* Al₃BN₄ (space group Pmn2₁, #31): hybrid DFT (HSE06) E_form -1.3 eV per atom
* rhenium pentabromide (space group P1̄, #2): r2SCAN+rVV10 ⟨V_Bader⟩(Re) 14.4 Å3, ⟨V_Bader⟩(Br) 31.2 Å3
* PdTeS (space group P3m1, #156): r2SCAN+rVV10 interband contribution to ε2 at 3 eV 8.4, interband contribution to ε2 at 5 eV 2.5
* SnSr₂Se₄ (space group P2₁/m, #11): r2SCAN+rVV10 shifted to the HSE06 gap calculated absorption onset energy minus bandgap 0.06 eV, direct absorption onset at α = 10 μm⁻¹ 3.02 eV, direct-transition absorption coefficient α(589 nm) 0.00 per μm, ideal solar cell efficiency for a 0.5 μm thick absorber with direct absorption only 16.4 %
* Al₃N₂P (space group P3m1, #156): HISS incompressibility 155 GPa
* Cr₃MgO₉ (space group Cc, #9): r2SCAN+U largest local spin moment inside an integration sphere 0.65 Bohr magnetons, mean spin-splitting energy over the uppermost 1 eV of the occupied bands 0.008 eV, mean spin-splitting energy over the first 1 eV of the unoccupied bands 0.020 eV, energy difference E_non-AM − EAM between the most stable non-altermagnetic and altermagnetic orders 0.3 meV per magnetic atom
* DyNaSe₂ (space group R3̄m, #166), sodium-on-dysprosium antisite defect (Na_Dy), growth conditions giving the lowest defect formation energy: r2SCAN+rVV10 with HSE06 band edges (remark: further charges may be stable) midgap formation energy -0.15 eV
* Pt₁₂Fe₃Mn (space group P4/mmm, #123): DFT (r2SCAN) m(Mn) -4.11 Bohr magnetons